Compound  Space group  Method  Heat capacity at constant pressure at 300 K by a learned potential [J/(mol K)]
InLiNi4  F-43m  a learned potential, quasi-harmonic to first order, at constant pressure, on a structure that the potential relaxed and DFT didn't  139.8